| Formula | Space group | Functional | Remark | Result |
|---|---|---|---|---|
| Rb8In27Sb19 | R3m | r2SCAN+rVV10 | - | total magnetic moment per formula unit 0.00 μB |
| LiCaSb | Pnma | r2SCAN+rVV10 | - | magnetic moment per formula unit 0.00 μB |
| lithium thulium oxide | Pnma | DFT-r2SCAN | 4f moments left out | net magnetic moment 0.00 μB/formula unit |
| Ta₈CoTe (tantalum cobalt telluride) | P4/nmm | r2SCAN+rVV10 | - | total magnetic moment per formula unit 1.33 μB |
| Zr₆Mo₁₂O₄₇Se | Cm | r2SCAN+rVV10 | - | net magnetic moment 0.00 μB per formula unit |
| CrMn₃Te₈ (chromium manganese telluride) | R3̄m | optB88-vdW | - | magnetic moment 11.36 μB per formula unit |
| intermetallic TiV₆Mo₂ | C2/m | DFT-r2SCAN | - | total spin moment 0.00 μB/formula unit |
| SnPBr | P4₁ | DFT-PBEsol | - | total spin moment 0.00 μB per formula unit |